First-principles data

orthorhombic La₂Mg₄PdPt (0 1 0) surface (Amm2), 6.4 Å film | r2SCAN | vacuum work function 3.19 eV
NiGe4 (P4/nbm), (101) surface, 7.6 Å film | WC | vacuum work function 4.34 eV